DFT results

With r²SCAN+U, we obtain for Mn3 O6 W1 (#148) (remark: without LO-TO splitting) a highest zone-center phonon frequency of 806 cm-1.
Calculations on Ca3 Cu2 O12 V3 (#70) with r²SCAN+U yield a formation energy of -2.5 eV/atom.